According to r²SCAN+rVV10, Rb2BaSnPo4 (I-42m) has a cell volume of 661.4 Å³, a number of formula units Z of 2 and a volume per atom of 41.34 Å³.